Computed values

| Compound | Theory | Remark | Pressure (p) [GPa] |
|---|---|---|---|
| amorphous Si0.247C0.753:H (7 at.% H, mass density 2.629 g cm⁻³) | r²SCAN+rVV10 | a learned potential made the glass | 3.5 |